Simulation summary

compound	space group	method	remark	theoretical layer band gap [eV]
CaCu2F12	P-4m2	HSE	-	2.44
C24H16Cu4N30	P-1, #2	HSE	-	1.83
NaPdCl4	P2_1/c, #14	HSE	-	2.11
NdSmGeI2	P3m1, #156	HSE	4f levels left out	0.50
MgGa2Br2Cl6	P-3, #147	HSE	The exfoliation energy lies outside the usual range, so it may be wrong	5.19